Calculated properties

C6H16N2O7P2Zn in P-1 | r2SCAN+rVV10 | conventional cell volume: 563.0 Å³ | number of atoms in the cell: 68
LaNi in R-3m, No. 166 | MS-PBEl | cell volume V (hexagonal axes): 312.7 Å³ | number of atoms in the cell: 12
Os2ZrSi in Fm-3m, No. 225 | r²SCAN | conventional cell volume (Z = 4): 240.8 Å³ | volume per atom: 15.05 Å³
TaC in P63mc, No. 186 | PBEsol | unit cell volume: 110.0 Å³ | number of formula units Z: 4
Cd2Si2AsP3 in C2, No. 5 | r²SCAN | unit-cell volume (16 atoms): 349.9 Å³
Ce2RhPt4Si3 in P4/nmm | r²SCAN | unit-cell volume: 358.6 Å³ | number of formula units Z: 2 | volume per atom: 17.93 Å³
HgS in P63mc, No. 186 | PBE | unit cell volume (Z = 8): 432.6 Å³
Ta5Ge3 in I4/mcm | PET-OMat (a learned potential that was trained on PBE), at its own relaxed structure and not DFT's | volume of the unit cell: 537.9 Å³ | number of atoms in the cell: 32